Calculated properties

Formula; Symmetry; Method; Result
O6 Se2 Y1; P21/c; r2SCAN; "mean Y on-site force constant 184 N/m; mean Se on-site force constant 549 N/m; mean O on-site force constant 221 N/m"
ordered Cd0.2Zn0.8Te; P3m1; r2SCAN+rVV10; "mean Cd on-site force constant 93 N/m; mean Zn on-site force constant 84 N/m; mean Te on-site force constant 119 N/m"
Cs2RbMn2F7; I4/mmm; r2SCAN+U; "mean Cs on-site force constant 45 N/m; mean Rb on-site force constant 41 N/m; mean Mn on-site force constant 157 N/m; mean F on-site force constant 65 N/m"
Cl4 Cs2 O2 Pu1; C2/m; r2SCAN+rVV10; "mean Cs on-site force constant 29 N/m; mean Pu on-site force constant 765 N/m; mean O on-site force constant 264 N/m; mean Cl on-site force constant 56 N/m"
Au3 O4; P21/c; r2SCAN; "mean Au on-site force constant 343 N/m; mean O on-site force constant 188 N/m"
Ga2 Mg1 Mn1 O6; R3; r2SCAN+U; "mean Mg on-site force constant 184 N/m; mean Mn on-site force constant 485 N/m; mean Ga on-site force constant 269 N/m; mean O on-site force constant 242 N/m"
Be1 Se2 Zn1; I-42d; r2SCAN; "mean Zn on-site force constant 107 N/m; mean Be on-site force constant 115 N/m; mean Se on-site force constant 156 N/m"
Rh1 Sn2; I4/mcm; r2SCAN; "mean Rh on-site force constant 108 N/m; mean Sn on-site force constant 107 N/m"
Hf3 N4; C2/m; r2SCAN; "mean Hf on-site force constant 309 N/m; mean N on-site force constant 238 N/m"
Bi2 O2 Sr2 Te3; C2/m; r2SCAN+rVV10; "mean Sr on-site force constant 85 N/m; mean Bi on-site force constant 133 N/m; mean O on-site force constant 131 N/m; mean Te on-site force constant 62 N/m"
Ge1 Se4 Zn2; I-42m; r2SCAN; "mean Zn on-site force constant 96 N/m; mean Ge on-site force constant 215 N/m; mean Se on-site force constant 131 N/m"
In1 Pd1 Sr1; Pnma; r2SCAN; "mean Sr on-site force constant 63 N/m; mean Pd on-site force constant 55 N/m; mean In on-site force constant 75 N/m"